Computed values

At the r2SCAN+rVV10 level, La<sub>2</sub>OSe<sub>2</sub> in Pnma, orthorhombic (at 300 K) shows a median free path (heat carriers) of 21 nm, a median speed (heat carriers) of 1.9 km/s and a median lifetime (heat carriers) of 11 ps. At the r2SCAN with HSE06 band edges level, the point defect N<sub>O</sub> in K<sub>2</sub>Zr(BO<sub>3</sub>)<sub>2</sub> in R-3m, rhombohedral shows a unpaired electrons (charge 0) of 1 and a unpaired electrons (charge -1) of 0.00. According to r²SCAN, RbAuO in I4/mmm, tetragonal has a rms displacement along one axis at 298 K (Rb) of 0.138 Å, a rms displacement along one axis at 298 K (Au) of 0.119 Å and a rms displacement along one axis at 298 K (O) of 0.130 Å. According to r²SCAN, Rb<sub>6</sub>CdF<sub>8</sub> in Fm-3m, cubic has an energy of formation of -2.8 eV/atom. According to r2SCAN0, the neutral point defect O<sub>i</sub> in Li<sub>3</sub>NbO<sub>4</sub> (lithium orthoniobate) in Pmn2<sub>1</sub>, orthorhombic (32-atom cell) has a theoretical widest gap near the Fermi level of 7.135 eV and a theoretical gap between filled and empty levels of 7.135 eV. At the PBE0 level, Li3As in Fm-3m shows a theoretical band gap of 2.6 eV. At the r2SCAN+rVV10 level, C18H14BrNO in P21 shows an electrons per atom (filled shells, N 2p) of 3.5, a band centre from the valence band top (filled shells, N 2p) of -4.44 eV, an electrons per atom (filled shells, Br 4p) of 5.0 and a band centre from the valence band top (filled shells, Br 4p) of -2.78 eV. At the r²SCAN level, LaYCo<sub>2</sub>Ga<sub>2</sub> in P-3m1, trigonal shows a states at the Fermi level of 0.87 per eV per atom. At the r2SCAN+rVV10 level, SrLaCuTeS<sub>2</sub> in Cmcm, orthorhombic shows an electron mass (along a) of 0.44 m_e, an electron mass (along c) of 1.0 m_e and an electron mass (along b) of 2.0 m_e. At the r²SCAN level, TiMnIrSn in F-43m, cubic (at 300 K) shows a frequency below which heat is carried in 100 nm grains (50%) of 46 cm-1 and a frequency below which heat is carried in 100 nm grains (90%) of 149 cm-1. At the HSE level, the point defect Sb<sub>Cu</sub> in CuSbS<sub>3</sub> in R-3, rhombohedral (remark: further charges may be stable) shows a transition level above valence band (+2/+1) of 0.83 eV, a transition level below conduction band (+2/+1) of 0.04 eV, a transition level above valence band (+1/0) of 0.87 eV and a transition level below conduction band (+1/0) of 0.00 eV. According to revPBE+D3, LaFe<sub>4</sub>Sb<sub>12</sub> in Im-3, cubic has a net moment of 0.1 μB/atom.